Simulation summary

* CsAgThS3 (Cmcm): r²SCAN+rVV10 shifted to the HSE06 gap refractive index at 589 nm (along a) 2.48, refractive index at 589 nm (along b) 2.27, refractive index at 589 nm (along c) 2.47
* Pb2AsF10H (P-1, No. 2): r²SCAN+rVV10 shifted to the HSE06 gap refractive index at 589 nm (at 28° from b) 1.64, refractive index at 589 nm (at 50° from a) 1.65, refractive index at 589 nm (at 34° from c) 1.67
* KCaP (P4/nmm): r²SCAN+rVV10 shifted to the HSE06 gap refractive index at 589 nm (across c) 2.56, refractive index at 589 nm (along c) 2.52
* DyZnPO (R-3m): r²SCAN shifted to the HSE06 gap refractive index at 589 nm (across c) 2.99, refractive index at 589 nm (along c) 3.01
* PdRb4Si2O7 (P-1, No. 2): r²SCAN shifted to the HSE06 gap refractive index at 589 nm (at 37° from b) 1.60, refractive index at 589 nm (at 27° from a) 1.62, refractive index at 589 nm (at 49° from c) 1.75
* C9H9BN6O3 (P63/m): r²SCAN+rVV10 shifted to the HSE06 gap refractive index at 589 nm (across c) 1.97, refractive index at 589 nm (along c) 1.48
* Ba3Nb2O18P4 (P-1, No. 2): r²SCAN shifted to the HSE06 gap refractive index at 589 nm (at 34° from a) 1.73, refractive index at 589 nm (at 38° from b) 1.76, refractive index at 589 nm (at 26° from c) 1.79
* Hg2AgTlCl8 (P-1, No. 2): r²SCAN+rVV10 shifted to the HSE06 gap refractive index at 589 nm (at 42° from b) 2.04, refractive index at 589 nm (at 33° from a) 2.13, refractive index at 589 nm (at 37° from c) 2.24
* CrUS4 (P2/m): r²SCAN+rVV10 shifted to the HSE06 gap refractive index at 589 nm (nearly perpendicular to the ab plane) 2.61, refractive index at 589 nm (along b) 3.26, refractive index at 589 nm (at 3° from a) 3.30
* TiFe2Ba3O9 (P6_3mc, No. 186): r²SCAN+U shifted to the HSE06 gap refractive index at 589 nm (across c) 3.40, refractive index at 589 nm (along c) 3.09
* Ca2PoF2 (I4/mmm, No. 139): r²SCAN shifted to the HSE06 gap refractive index at 589 nm (across c) 2.66, refractive index at 589 nm (along c) 2.23
* Sr3TeO4Br2 (Amm2, No. 38): r²SCAN shifted to the HSE06 gap refractive index at 589 nm (along a) 1.92, refractive index at 589 nm (along b) 1.92, refractive index at 589 nm (along c) 1.81
* Cd2MgO3 (Cc, No. 9): r²SCAN shifted to the HSE06 gap refractive index at 589 nm (along b) 2.30, refractive index at 589 nm (at 35° from a) 2.31, refractive index at 589 nm (at 53° from c) 2.33
* CaKAs (P4/nmm, No. 129): r²SCAN+rVV10 shifted to the HSE06 gap refractive index at 589 nm (across c) 2.71, refractive index at 589 nm (along c) 2.65
* TiAsO4 (Cm, No. 8): r²SCAN+U shifted to the HSE06 gap refractive index at 589 nm (along b) 2.05, refractive index at 589 nm (nearly perpendicular to the ab plane) 2.07, refractive index at 589 nm (at 6° from a) 2.32
* AsOF (Pna2_1, No. 33): r²SCAN+rVV10 shifted to the HSE06 gap refractive index at 589 nm (along a) 1.71, refractive index at 589 nm (along b) 1.74, refractive index at 589 nm (along c) 1.79